DFT results

We ran LDA on Pt2PbSi2 (P6_3/mmc) and found that its cell volume V is 179.8 Å³, its number of formula units Z is 2 and its volume per atom is 17.98 Å³. We ran BEEF-vdW on NbW2Mo3 (Amm2) and found that its cell volume V is 195.8 Å³ and its number of atoms in the cell is 12. When tripotassium orthovanadate (K3VO4) (I-42m) is calculated with LDA, the cell volume V (Z = 2) is 300.2 Å³. When gadolinium monosilicide (GdSi) (Pnma) is calculated with PBE, the cell volume V is 178.7 Å³ and the number of atoms in the cell is 8. We ran r2SCAN on AuCu (I41/amd) and found that its cell volume V is 117.1 Å³ and its number of atoms in the cell is 8. When CsThIr3Si3 (P4/nmm) is calculated with r2SCAN+rVV10, the cell volume V (16 atoms) is 379.4 Å³. When NiGeTe2 (P4/nmm) is calculated with rev-vdW-DF2, the cell volume V is 195.9 Å³ and the number of formula units Z is 2. When MgThV2O8 (Pc) is calculated with r2SCAN+U, the cell volume V (24 atoms) is 325.7 Å³. We ran MACE-MPA-0 (machine-learned potential) on Ta10Ge5Si (Fmm2) and found that its cell volume V is 1050 Å³ and its number of formula units Z is 4. We ran r2SCAN on Pb2SbBr (P3m1) and found that its cell volume V (Z = 1) is 154.0 Å³. When GaIn2P3 (P3m1) is calculated with r2SCAN, the cell volume V (Z = 1) is 143.8 Å³. We ran r2SCAN+rVV10 on Ga5PAsSb3 (R3m) and found that its cell volume V (hexagonal axes) is 766.2 Å³ and its number of atoms in the cell is 30. When HAuO2 (Pmn21) is calculated with r2SCAN (remark: doubtful: the cell's symmetry or starting geometry may have kept it from a lower structure), the cell volume V (8 atoms) is 80.45 Å³. We ran r2SCAN on Zr4NiZn (I422) and found that its cell volume V is 229.4 Å³ and its number of formula units Z is 2. When BaCaTi2O6 (R3m) is calculated with r2SCAN, the cell volume V (hexagonal axes) is 369.9 Å³ and the number of atoms in the cell is 30. When K2LiIrCl6 (I4/m) is calculated with PET-MAD-S 1.6 (machine-learned potential), the cell volume V is 466.8 Å³ and the number of atoms in the cell is 20.